First-principles data

At the DFT (r2SCAN) level, Y2MgZn3Ga4 (P-4m2, #115) shows an enthalpy of formation of -0.48 eV atom⁻¹.

At the r2SCAN+rVV10 level, Cs2PdI2Br4 (I4/mmm, #139) shows an electron density-of-states effective mass of 0.51 m_e, an effective density of states in the conduction band at room temperature of 9e+18 cm⁻³, a splitting between the lowest and second-lowest conduction bands of 0.74 eV, a m_h* of 1.1 m_e, an effective hole mass for density of states calculations of 4.2 m_e and an effective valence band density of states (300 K) of 2.2e+20 cm⁻³.

At the DFT (r2SCAN) level, YBiO4 (P2/c, #13) shows a calculated band gap of 1.15 eV.

According to hybrid DFT (HSE06), KLaO2 (R-3m, #166) has a calculated band gap of 5.24 eV.

At the DFT (r2SCAN) level, Y2PdGa (P4/mmm) shows a shortest Y–Pd bond length of 3.03 Å and a shortest Y–Ga bond length of 3.10 Å.

According to DFT (r2SCAN), zinc(II) sulfide (P3m1, #156) (absolute temperature 300 K) has a size of cubic forces relative to harmonic forces in per cent for classical thermal motion of 21, a four-phonon scattering as a percentage of all scattering of heat-carrying phonons of 18 and a tunnelling contribution as a percentage of thermal conductivity of 2.

According to DFT (r2SCAN), Ag2CrTi2S6 (C2/m, #12) (remark: has imaginary modes; may be too low, without LO-TO splitting) has a high-frequency edge of the phonon DOS of 393 cm^-1.

According to hybrid DFT (HSE06), the V_S–F_S center in 2H-molybdenum(IV) sulfide has a pair binding energy (positive means attraction) for F_S^0 + V_S^0 → (F_S–V_S)^0 of 0.30 eV and a pair binding energy (positive means attraction) for F_S^0 + V_S^- → (F_S–V_S)^- of 0.17 eV.

At the DFT (r2SCAN) level, MgSnP2O7 (P21/c) shows an electron density-of-states effective mass of 2.5 m_e, an effective density of states in the conduction band at room temperature of 1e+20 cm⁻³, a splitting between the lowest and second-lowest conduction bands of 0.11 eV, a m_h* of 5.3 m_e, an effective hole mass for density of states calculations of 6.9 m_e and an effective valence band density of states (300 K) of 4.5e+20 cm⁻³.

At the DFT (r2SCAN) level, perovskite LaPdO3 shows an elastic constant C11 of 194 GPa, an elastic constant C12 of 155 GPa, an elastic constant C13 of 151 GPa, an elastic constant C22 of 229 GPa, an elastic constant C23 of 157 GPa and an elastic constant C33 of 223 GPa.

According to hybrid DFT (HSE06), amorphous Si38Sc27Ta27Al8 oxynitride with 23% N (remark: a learned potential made the glass) has a calculated bandgap energy with band tails included of 3.744 eV.

At the r2SCAN+rVV10 with HSE06 band edges level, ZrO2(110) [Fm-3m] grown on La2SiO5(10-1) [P2_1/c] shows a valence band step from La2SiO5 to ZrO2 of 0.496 eV and a conduction band step from La2SiO5 to ZrO2 of -0.751 eV.